According to DFT-PBE, spinel CdIn2O4 (Fd-3m) has a cell volume (Z = 8) of 808.6 Å³.